First-principles data

Formula & Space group & System & Method & Result \\
\hline
MgInVCl$_{6}$ & C2 & - & r²SCAN+U+rVV10 & effective DOS N$_{v}$ (T = 300 K) 1.3e+19 cm^-3; valence-band separation E$_{v1}$ − E$_{v2}$ within the VBM spin channel 0.78 eV; absolute VBM↑–VBM↓ separation 0.02 eV \\
ScHf$_{6}$N$_{8}$ & Fm$\bar{3}$m & Sc$_\text{Hf}^{0}$, supercell of 30 atoms & rev-vdW-DF2 & average DOS within approximately ±0.4 eV of the Fermi level 0.147 states/eV per atom \\
Ta$_{4}$Pt$_{3}$S$_{16}$ & C2/m & - & r²SCAN+rVV10 & theoretical band gap energy E$_{g}$ of the free-standing monolayer 0.00 eV \\
Sc5Bi4Te & I4/m & - & r2SCAN & volume 26.8 Å³ per atom \\
TlU(PO$_{4}$)$_{2}$ & P$\bar{3}$m1 & - & r²SCAN+U & minimum P–O interatomic distance 1.48 Å; minimum U–O interatomic distance 2.14 Å; minimum Tl–O interatomic distance 3.23 Å \\
Y$_{8}$CoIr$_{2}$ & C2/m & - & r2SCAN & lightness in the CIE L*a*b* color space 77; a* -3; CIELAB b* 2; chroma in the CIE L*a*b* colour space 3 \\
LiAgNpO5 & C2/c & - & HSE06 & largest magnitude of the magnetisation integrated over one Ag-centred atomic sphere 0.41 μB; largest magnitude of the magnetisation integrated over one O-centred atomic sphere 0.19 μB \\
La$_{2}$OS$_{2}$ & Pnma & T/K = 300 & r2SCAN & frequency below which phonons contribute 50% of κ$_{L}$ in 100 nm grains 58 cm^-1; frequency below which phonons contribute 90% of κ$_{L}$ in 100 nm grains 151 cm^-1 \\